First-principles data

When skutterudite Ir₂Sn₃Te₃ (R3̄, rhombohedral) is calculated with r2SCAN+rVV10, the calculated band gap is 0.79 eV.
We ran HSE06 hybrid DFT on the point defect Va_O in amorphous Si₄₀N₄₀O₂₀ (at.%) (mean over sites, Fermi level at the valence band's top, against O2 molecules) (remark: this method failed its lab check in oxides; a learned potential made the glass) and found that its formation energy (charge 0) is 5.17 eV.